Simulation summary

DFT-r2SCAN gives Ba2LuBiO6 [R-3] a theoretical direct band gap with SOC of 2.40 eV.

r²SCAN+rVV10 gives an Al(111) (Fm-3m)/Ta2C(01-11) (P-3m1) junction a work of separation W_sep of 3.02 J/m2, a shortest distance across the interface of 2.25 Å and a contact potential difference V_CPD of -0.517 eV.

r²SCAN with spin–orbit coupling predicts that electrons in YPSe4 [No. 2] has a Seebeck coefficient S at T = 300 K and doping concentration 1e+18 cm⁻³ of -532 μV K⁻¹, a Seebeck coefficient S at T = 300 K and doping concentration 1e+19 cm⁻³ of -335 μV K⁻¹, a Seebeck coefficient S at T = 300 K and doping concentration 1e+20 cm⁻³ of -154 μV K⁻¹ and a Seebeck coefficient S at T = 300 K and doping concentration 1e+21 cm⁻³ of -42 μV K⁻¹.

r²SCAN+rVV10 gives γ-glycine (C2H5O2N) [No. 144] a C15 of -1.7 GPa.

DFT-r2SCAN predicts that Rh5IrPd2 [No. 139] has an atomic volume of 14.1 Å³ per atom.

DFT-HSE06 predicts that the Lu 4d5/2 core level of Lu2O3 (lutetium oxide) [No. 206] has a binding energy relative to the valence band maximum of 187.59 eV.

DFT-r2SCAN predicts that MgAl2Ge2 [No. 164] has a shear modulus of 38.2 GPa, a Young's modulus of 96.3 GPa, a Poisson's ratio ν of 0.26, a D_calc of 3.78 g cm⁻³, a K of 65.7 GPa and a universal elastic anisotropy index of 0.48.

r²SCAN+rVV10 gives GaRhO3 [No. 36] a K/G of 1.73, a longitudinal sound velocity v_L of 5.45 km/s, a shear sound velocity of 3.11 km/s, an average sound speed v_avg of 3.46 km/s, a Debye characteristic temperature of 468 K and a κ_min of 1.3 W m-1 K-1.

r²SCAN with spin–orbit coupling predicts that holes in K2AgAs [Cmcm] has a Seebeck coefficient S at T = 900 K and doping concentration 1e+18 cm⁻³ of 807 μV K⁻¹, a Seebeck coefficient S at T = 900 K and doping concentration 1e+19 cm⁻³ of 617 μV K⁻¹, a Seebeck coefficient S at T = 900 K and doping concentration 1e+20 cm⁻³ of 419 μV K⁻¹ and a Seebeck coefficient S at T = 900 K and doping concentration 1e+21 cm⁻³ of 225 μV K⁻¹.

r²SCAN+rVV10 shifted to the HSE06 gap predicts that C2H10Cl4CuN2 [No. 14] has a refractive index at 589 nm in a direction 27° from the a axis of 1.87, a n_b(589 nm) of 1.92 and a principal refractive index at 589 nm (axis inclined 25° to c) of 1.93.

PET-MAD-S 1.6 (machine-learned potential) predicts that Al2AsSb [No. 160] (remark: without LO-TO splitting) has a highest-frequency Γ mode without LO–TO splitting of 352 cm-1.

r²SCAN+rVV10 gives Fr2NaBiI6 [No. 225] a conduction-band effective mass of 0.35 m₀.